* AsCaRu2Si (space group I4mm): DFT (r2SCAN) minimum Ru–Si interatomic distance 2.35 Å, minimum Ru–As interatomic distance 2.42 Å, minimum Ca–As interatomic distance 3.22 Å